Calculated properties

SrRh2SiAs [I4mm, tetragonal]; HSE; volume of the conventional unit cell (Z = 2): 181.3 Å³
Al3PBiSb [P3m1, trigonal]; DFT-LDA; unit cell volume (Z = 2): 314.6 Å³
MgWS4 [C2/c]; rVV10; conventional cell volume (Z = 4): 532.7 Å³
AgSbS [Pnma, orthorhombic]; HSE; unit cell volume: 329.6 Å³; number of formula units Z: 4
MgGe2O3 [P4mm]; rev-vdW-DF2; unit cell volume: 182.8 Å³; number of atoms in the cell: 12; volume per atom: 15.23 Å³
KCaCuF6 [Imma]; r²SCAN; cell volume V: 522.4 Å³; number of atoms in the cell: 36
CaAs3 [P-1]; r2SCAN+rVV10; volume of the unit cell (8 atoms): 183.4 Å³
Bi3As5O12 [P1, triclinic]; DFT-LDA; conventional cell volume: 304.8 Å³; number of formula units Z: 1